Simulation summary

Crystal; Space group; Functional; Result
Y3MoO6; R-3; GGA-PBEsol; volume of the unit cell (hexagonal axes, 60 atoms) 829.9 Å³
TaPt3; Pmmn; EAM (force field); "volume of the unit cell 128.6 Å³; number of atoms in the cell 8"
Sc7TaW12O48; P1; HSEsol; "volume of the unit cell 1238 Å³; number of formula units Z 1"
PbSi7; Cmm2; SCAN+rVV10; "volume of the unit cell 367.8 Å³; number of atoms in the cell 16"
K3SrF5; P21/m; r²SCAN; "volume of the unit cell 667.8 Å³; number of formula units Z 4"
LaMg2Zn2; C2/m; GGA-PBEsol; "volume of the unit cell 228.8 Å³; number of formula units Z 2"
Mn2Fe2PdNi3; C2/m; PET-OMat-S (machine-learned potential); "volume of the unit cell 198.4 Å³; number of atoms in the cell 16; volume per atom 12.40 Å³"
PtZr8As4Te8; R-3m; r²SCAN; "volume of the unit cell (hexagonal axes) 1577 Å³; number of formula units Z 3; volume per atom 25.03 Å³"
RuWO5; Amm2; GGA-PBEsol; "volume of the unit cell 179.2 Å³; number of formula units Z 2"
zinc blende CoN; -; rMS-RPBEl; volume of the unit cell (8 atoms) 75.86 Å³
Cs4Au2PBi; Amm2; HSE06; volume of the unit cell (16 atoms) 650.7 Å³
Cs8Li5Cu3Te8; P222; HSE06+D3; volume of the unit cell (24 atoms) 739.7 Å³
NaCu3Ru2S6; C2/m; rev-vdW-DF2; "volume of the unit cell 474.9 Å³; number of formula units Z 2; volume per atom 19.79 Å³"
Pb3SnSe4; R-3m; CHGNet 0.3.0 (machine-learned potential); "volume of the unit cell (hexagonal axes, Z = 3) 706.4 Å³; volume per atom 29.43 Å³"
CrVO4-type GaPO4; Cmcm; GGA-PBEsol; "volume of the unit cell 249.0 Å³; number of formula units Z 4"
SrIn; P63/mmc; GGA-PBEsol; "volume of the unit cell (8 atoms) 314.6 Å³; volume per atom 39.33 Å³"
CdSbTe2Cl; C2/m; SOGGA; "volume of the unit cell 593.8 Å³; number of atoms in the cell 20"
HfMoN2; P-6m2; PET-OMat-S (machine-learned potential); "volume of the unit cell 43.73 Å³; number of atoms in the cell 4"
tolbachite (CuCl2); C2/m; r2SCAN+rVV10; "volume of the unit cell 127.2 Å³; number of atoms in the cell 6"
AgIn2; R-3m; r2SCAN+rVV10; "volume of the unit cell (hexagonal axes, Z = 3) 200.9 Å³; volume per atom 22.32 Å³"
Ru6CuP4; P-6m2; r²SCAN; volume of the unit cell (11 atoms) 146.5 Å³
Co6Pt; R-3; r²SCAN; volume of the unit cell (hexagonal axes, 21 atoms) 242.6 Å³
TlAgV2O7; C2; HSE06; volume of the unit cell (22 atoms) 323.4 Å³
Zr6AuAl2; P-62m; r2SCAN+rVV10; volume of the unit cell (9 atoms) 189.8 Å³
ferroelectric LiNbO3; R3c; r2SCAN+rVV10; "volume of the unit cell (hexagonal axes) 313.8 Å³; number of formula units Z 6"
ScGaN2; R-3m; PET-OMat-S (machine-learned potential); "volume of the unit cell (hexagonal axes) 128.1 Å³; number of formula units Z 3"
CaMg2Sb2; P-3m1; GGA-PBEsol; "volume of the unit cell 139.3 Å³; number of formula units Z 1"
ordered ReSi0.5Ge0.5; P21; PET-OMAD-S (machine-learned potential); volume of the unit cell (8 atoms) 112.1 Å³
In5Sb3; I4/mmm; PET-OMAD-S (machine-learned potential); volume of the unit cell (16 atoms) 418.1 Å³
Co2PCl; P3m1; GGA-PBEsol; volume of the unit cell (4 atoms) 56.12 Å³
MgHfIrAl; F-43m; BLYP; "volume of the unit cell 281.4 Å³; number of atoms in the cell 16"
GaAl2P3; I-4m2; GFN1-xTB (tight binding); "volume of the unit cell 261.0 Å³; number of atoms in the cell 12; volume per atom 21.75 Å³"